Computed values

AgScSnO4 (I-4) was studied in GGA-PBEsol, where its volume of the conventional unit cell equals 245.2 Å³, its number of formula units Z equals 2 and its volume per atom equals 17.51 Å³.
Mg3ZnO4 (Pm-3m, no. 221) was studied in CHGNet 0.3.0 (machine-learned potential), where its conventional cell volume equals 78.21 Å³ and its number of formula units Z equals 1.
sodium peroxide (C2/m, no. 12) was studied in PBEsol+D3, where its cell volume equals 106.6 Å³ and its number of atoms in the cell equals 8.
Within r2SCAN+rVV10, TeOF2 (P21, no. 4) is found to have a unit cell volume (Z = 4) of 245.0 Å³.
Within HSE06+D3, Ca2MgBe2P2S2 (P-3m1, no. 164) is found to have a cell volume V (9 atoms) of 153.2 Å³.
BiAlO3 (P4mm, no. 99) was studied in MACE-MPA-0 (machine-learned potential), where its cell volume (Z = 1) equals 61.88 Å³.
BiGaGe7O18 (P-421m, no. 113) was studied in r²SCAN, where its unit-cell volume equals 531.9 Å³ and its number of atoms in the cell equals 54.
Within GGA-PBEsol, PbTiS3 (Pm-3m, no. 221) is found to have a cell volume of 104.1 Å³ and a number of formula units Z of 1.
ZrMnCoGe (F-43m, no. 216) was studied in HSE, where its unit cell volume (16 atoms) equals 214.5 Å³ and its volume per atom equals 13.41 Å³.
Within r²SCAN, KHgZnF6 (P-31c, no. 163) is found to have a unit cell volume of 303.8 Å³ and a number of formula units Z of 2.
Within r²SCAN, Be2SiS4 (I-42m) is found to have a volume of the conventional unit cell (Z = 2) of 239.3 Å³.
Within r2SCAN+rVV10, Sr2CuZn2Sb3 (P63/mmc) is found to have a unit cell volume (Z = 2) of 421.6 Å³ and a volume per atom of 26.35 Å³.
Within r²SCAN, Fe9Sn (P4/m) is found to have a unit cell volume (10 atoms) of 126.4 Å³.
LaBiSc2O6 (P-3m1, no. 164) was studied in r²SCAN, where its volume of the conventional unit cell equals 148.5 Å³ and its number of atoms in the cell equals 10.
Within r²SCAN, gallium nitride (P42/mnm, no. 136) is found to have a unit-cell volume (8 atoms) of 95.12 Å³.
rock-salt indium phosphide (Fm-3m, no. 225) was studied in BLYP, where its cell volume V (8 atoms) equals 188.5 Å³.